DFT results

Ba(SCN)2 (space group C2/c); r2SCAN; ΔEf -0.56 eV atom⁻¹